DFT results

r²SCAN+rVV10 run on Cs2CeU2Se6 (cesium cerium uranium selenide) [C2/m] finished: local magnetic moment on Ce = 1.03 Bohr magnetons, local magnetic moment on U = 2.35 Bohr magnetons
r²SCAN+rVV10 and r²SCAN run on Ba2ZnS3 (barium zinc sulfide) [Pnma] finished: Fröhlich polaron constant α of conduction electrons = 1.68, e⁻ polaron binding energy = 56 meV, polaronic electron mass = 0.66 m₀, hole Fröhlich coupling constant = 2.52, hole polaron binding energy = 85 meV, polaron-renormalized hole effective mass = 1.9 m₀
r²SCAN+rVV10 run on C15H10BF2NO [P-1] finished: V_zz at the B nucleus = -0.27 ×10²¹ V/m², electric field gradient asymmetry η at the boron nucleus = 0.58, absolute value of eQV_zz/h at the boron nucleus = 0.263 MHz, highest ν_NQR(B) = 0.139 MHz, V_zz at the O nucleus = 14.3 ×10²¹ V/m², electric field gradient asymmetry η at the oxygen nucleus = 0.28
r²SCAN+rVV10 run on C13H11ClN2O2 [P-1] finished: E_hull = 221 meV/atom, cohesive energy E_c = 5.11 eV atom⁻¹, density = 1.57 g cm⁻³
r2SCAN meta-GGA run on Sc3Nb2WC6 (scandium niobium tungsten carbide) [C2/m] finished: elastic tensor component C44 = 190 GPa, elastic tensor component C55 = 189 GPa, elastic tensor component C66 = 193 GPa, elastic tensor component C15 = -17.9 GPa, elastic tensor component C25 = 18.1 GPa, elastic tensor component C35 = 0.0 GPa
r2SCAN meta-GGA run on Sc-Zn-Al compound Sc2ZnAl3 [Fmmm] finished: Fermi-level density of states = 0.43 per eV per atom
r²SCAN+rVV10 run on Cs5CuP2 (cesium copper phosphide) [P63/mmc] finished: V_zz at the Cu nucleus = -10.4 ×10²¹ V/m², electric field gradient asymmetry η at the copper nucleus = 0.00, absolute value of eQV_zz/h at the copper nucleus = 55.4 MHz, highest ν_NQR(Cu) = 27.7 MHz, V_zz at the P nucleus = -0.28 ×10²¹ V/m², electric field gradient asymmetry η at the phosphorus nucleus = 0.00
r2SCAN meta-GGA run on Sr-Cu-Zn compound Sr2Cu3Zn [Fmmm] finished: number of 3d electrons per copper atom in filled states = 9.9, centroid of the occupied Cu 3d PDOS (E_F = 0) = -2.95 eV, number of 3d electrons per zinc atom in filled states = 10, centroid of the occupied Zn 3d PDOS (E_F = 0) = -7.54 eV
r²SCAN+rVV10 run on V8Pt [I4/mmm] finished: DOS within ~0.2 eV of E_F = 0.997 states/eV per atom
r²SCAN+rVV10 run on epsilon-gallium monoselenide, at 600 K finished: wavenumber below which modes carry 50% of the heat in a polycrystal with 100 nm grains = 63 1/cm, wavenumber below which modes carry 90% of the heat in a polycrystal with 100 nm grains = 107 1/cm
r²SCAN+rVV10 run on amorphous Si74H20N6 at 2.265 g/cm³ (remark: a learned potential made the glass) finished: Young's modulus = 96.693 GPa, average bond length = 2.274 Å, ΔE_form = 0.135 eV atom⁻¹, p = 2.591 GPa
r²SCAN shifted to the HSE06 gap run on TlCoZrS3 (thallium cobalt zirconium sulfide) [P21/m] finished: calculated absorption edge offset above E_g = 0.10 eV, direct optical absorption onset E_onset at 10 μm⁻¹ = 2.21 eV, optical absorption coefficient for vertical transitions at a wavelength of 589 nm = 7.4 per μm, ideal solar cell efficiency η (thickness L = 0.5 μm, direct absorption) = 29.4 %
r²SCAN shifted to the HSE06 gap run on YSiS3 [P21/c] finished: n(589 nm) at 53° from the a axis = 2.60, refractive index (589 nm, 20° from c) = 2.62, RI at 589 nm (along b) = 2.62
r²SCAN+rVV10 run on CsRb3S2 [P-4m2] finished: calculated band-gap energy = 2.14 eV
r2SCAN meta-GGA run on CaLaGa [P63/mmc] (remark: metallic, and in good metals electrons carry most of the heat) finished: bulk-to-shear modulus ratio = 1.47, longitudinal sound velocity v_L = 4.11 km/s, transverse elastic wave velocity v_t = 2.45 km/s, average sound speed v_avg = 2.72 km/s, Debye temperature = 264 K, κ_L,min = 0.53 W m⁻¹ K⁻¹
SevenNet-l3i5 (machine-learned potential) run on Pb2NbIrO6 [Fm-3m], on the lattice of Ba2NbIrO6 finished: VRH shear modulus G = 57.46 GPa, aggregate Young's modulus Y (VRH) = 155.1 GPa, elastic stiffness c11 = 278.2 GPa, elastic stiffness c12 = 118.1 GPa, elastic stiffness c44 = 45.90 GPa, ν_H = 0.349
r2SCAN meta-GGA run on Sc3S (scandium sulfide) [Cmcm] finished: a-axis CTE at room temperature = 8.9 ppm/K, axial thermal expansivity (1/b)(db/dT) at room temperature = 9.4 ppm/K, linear thermal expansion coefficient along the c axis at room temperature = 18.7 ppm/K
LAK run on Nb-Ni compound NbNi2 [Immm], on the lattice of NbPt2 finished: DOS within ~0.2 eV of E_F = 0.929 states/eV per atom, ⟨v_F⟩ = 3.612 10⁵ m/s
r²SCAN with spin–orbit coupling run on Ga2MoO6 [P42/mnm], holes (remark: The undoped crystal's own electrons and holes change the coefficient by 10 μV/K or more up to 10¹⁸ per cm³ at 900 K, and the second set's often at heavier doping and lower temperature too. Those values hang on the gap, and on giving electrons and holes the same relaxation time. r2SCAN usually makes a gap too narrow. HSE06 gives these bands a gap of 2.00 eV) finished: Seebeck coefficient S at T = 900 K and doping concentration 1e+18 cm⁻³ = 452 μV/K, Seebeck coefficient S at T = 900 K and doping concentration 1e+19 cm⁻³ = 512 μV/K, Seebeck coefficient S at T = 900 K and doping concentration 1e+20 cm⁻³ = 320 μV/K, Seebeck coefficient S at T = 900 K and doping concentration 1e+21 cm⁻³ = 147 μV/K
HSE06 hybrid DFT run on SnTiTeS3, two-dimensional structure, on the lattice of ZrSnTeS3 (remark: doubtful) finished: vacuum work function = 5.89 eV
r²SCAN+rVV10 run on CuBiP2Se6 [P-31c] finished: shortest P–Se distance = 2.20 Å, shortest Cu–Se distance = 2.67 Å, shortest Bi–Se distance = 2.96 Å
r2SCAN meta-GGA run on NiSc6Se5 (nickel scandium selenide) [C2/m] finished: elastic tensor component C11 = 136 GPa, elastic tensor component C12 = 36.3 GPa, elastic tensor component C13 = 41.2 GPa, elastic tensor component C22 = 139 GPa, elastic tensor component C23 = 42.7 GPa, elastic tensor component C33 = 131 GPa
TPSS run on PtRb2F4Cl2 [I4/mmm] (remark: doubtful) finished: hole effective mass (harmonic mean over directions) = 2.322 m₀
HSE06 with spin–orbit coupling run on pyrochlore indium pyrosilicate, n-type carriers finished: maximum S²σ/τ at room temperature = 2.3 ×10¹⁰ W/(m K² s), maximum S²σ/τ at 600 K = 6.4 ×10¹⁰ W/(m K² s), maximum S²σ/τ at 900 K = 11 ×10¹⁰ W/(m K² s)
r²SCAN+rVV10 run on MgGa2I8 [C2/m] finished: V_zz at the Mg nucleus = 0.64 ×10²¹ V/m², electric field gradient asymmetry η at the magnesium nucleus = 0.02, absolute value of eQV_zz/h at the magnesium nucleus = 3.07 MHz, highest ν_NQR(Mg) = 0.920 MHz, V_zz at the Ga nucleus = -2.85 ×10²¹ V/m², electric field gradient asymmetry η at the gallium nucleus = 0.82
r2SCAN meta-GGA run on NaFeHfTe4 [Cm] (remark: doubtful) finished: magnetic moment per atom = 0.44 μB per atom
HSE06 hybrid DFT run on alpha-quartz SiO2 [P3221], B on Si's site next to F on O's site (remark: B_Si–F_O(-2) has rearranged away from the named sites) finished: complex binding energy (n-type limit, E_F = E_c, positive if bound) = -0.91 eV
vdW-DF-cx run on Rb2LiIrO6 [Fm-3m] finished: calculated E_g (direct) = 0.226 eV
GGA-PBEsol run on La-Au-Ag-Zn compound LaAu2AgZn2 [P-3m1] finished: intrinsic resistivity at 300 K = 24.9 μΩ-cm
r2SCAN meta-GGA run on Y3Mg3PtAu2 [P-62m] finished: hyperbolic bandwidth = 0.00 eV, mean ε2 over 800–2500 nm (interband only, no Drude term) = 37
r2SCAN meta-GGA run on Tl2CuMn2Se6 (thallium copper manganese selenide) [C2/m] finished: saturation magnetization = 0.23 T, P(E_F) = 65 %
r2SCAN meta-GGA run on LuBi3O6 (lutetium bismuth oxide) [P21/c] finished: magnetic moment per atom = 0.00 μB per atom